DFT results

With DFT-PBE, we obtain for CaAuGa (#62) a unit cell volume of 262.0 Å³ and a number of formula units Z of 4.